First-principles data

Within r2SCAN, trigonal lithium zinc carbide LiZnC (P-3m1) is found to have a total magnetic moment per atom of 0.0 Bohr magnetons per atom.

monoclinic LiFeBr2I2 (C2) (-1.5% isotropic strain within the (001) plane) was studied in HSE06, where its total magnetic moment per atom equals 0.0 Bohr magnetons per atom.

Within r2SCAN, hexagonal sodium manganese nitride NaMn6N9 (P-62m) is found to have a total magnetic moment per atom of 0.0 Bohr magnetons per atom.

Within r2SCAN+rVV10, tetragonal potassium thallium bromide KTlBr4 (I41/a) is found to have a total magnetic moment per atom of 0.0 Bohr magnetons per atom.

Fe2Sb2O7 (C2/m) was studied in r2SCAN (remark: not the ground state), where its total magnetic moment per atom equals 0.7 Bohr magnetons per atom.

hexagonal tantalum niobium telluride TaNb3Te8 (P-6m2) was studied in r2SCAN+rVV10, where its total magnetic moment per atom equals 0.0 Bohr magnetons per atom.

rhombohedral yttrium indium sulfide YInS2 (R-3m) was studied in r2SCAN+rVV10, where its total magnetic moment per atom equals 0.0 Bohr magnetons per atom.

orthorhombic actinium rhodium silicide AcRhSi3 (Cmcm) was studied in r2SCAN, where its total magnetic moment per atom equals 0.0 Bohr magnetons per atom.

C18H16CoN6O2S2 (P-1) was studied in r2SCAN+rVV10, where its total magnetic moment per atom equals 0.1 Bohr magnetons per atom.

Within r2SCAN, Ti5NiSb3 (P63/mcm) is found to have a total magnetic moment per atom of 0.0 Bohr magnetons per atom.

Within r2SCAN+U, rhombohedral yttrium molybdenum oxide Y3MoO6 (R-3) is found to have a total magnetic moment per atom of 0.0 Bohr magnetons per atom.

Within HSE06, orthorhombic perovskite BiInO3 (Pna21) is found to have a total magnetic moment per atom of 0.0 Bohr magnetons per atom.

Within r2SCAN+rVV10, Ag2Sc2USe6 (C2/m) is found to have a total magnetic moment per atom of 0.0 Bohr magnetons per atom.

CuHg2BSe4 (I-42m) was studied in r2SCAN+rVV10, where its total magnetic moment per atom equals 0.0 Bohr magnetons per atom.

rhombohedral Pd9Ti12Se8S16 (R-3m) was studied in r2SCAN, where its total magnetic moment per atom equals 0.0 Bohr magnetons per atom.

Within r2SCAN, triclinic europium protactinium oxide Eu4Pa3O12 (P1) is found to have a total magnetic moment per atom of 1.4 Bohr magnetons per atom.

orthorhombic Ca(VO)2(PO4)2 (Fdd2) was studied in r2SCAN+U, where its total magnetic moment per atom equals 0.1 Bohr magnetons per atom.

rhombohedral potassium strontium niobium fluoride K2SrNb6F18 (R-3) was studied in r2SCAN, where its total magnetic moment per atom equals 0.0 Bohr magnetons per atom.

Within r2SCAN, hexagonal Ba5(O2)(PO4)3 (P63/m) is found to have a total magnetic moment per atom of 0.0 Bohr magnetons per atom.

Within r2SCAN, orthorhombic La-Co-Zn compound La6Co2Zn (Immm) is found to have a total magnetic moment per atom of 0.0 Bohr magnetons per atom.

monoclinic manganese titanium selenide Mn2TiSe4 (Cm) was studied in r2SCAN, where its total magnetic moment per atom equals 0.0 Bohr magnetons per atom.

tetragonal barium iron fluoride Ba2FeF6 (I4/mmm) (ferromagnetic) was studied in r2SCAN, where its total magnetic moment per atom equals 0.4 Bohr magnetons per atom.

Within r2SCAN, orthorhombic Ti-Fe-Co compound Ti6FeCo (Amm2) is found to have a total magnetic moment per atom of 0.0 Bohr magnetons per atom.

Within r2SCAN, monoclinic zinc molybdenum oxide Zn2MoO5 (P21/m) is found to have a total magnetic moment per atom of 0.0 Bohr magnetons per atom.